First-principles data

Task: estimate the PET-OMAD-S (machine-learned potential) result for GeBi2SeTe3 in Imm2, No. 44.
Answer: cell volume (14 atoms) 442.5 Å³

Q: What does DFT (PBEsol) give for BaCaGa6SiGe in Amm2, No. 38?
A: The unit cell volume is 423.0 Å³ and the number of atoms in the cell is 20.

Task: estimate the r2SCAN+U result for MgVSiO4 in Cmcm, No. 63.
Answer: unit cell volume (28 atoms) 301.0 Å³

Q: What does PET-OMAD-S+D3(BJ) (machine-learned potential) give for ordered In0.5Al0.5N in P-4m2, No. 115?
A: The cell volume V is 50.25 Å³ and the number of atoms in the cell is 4.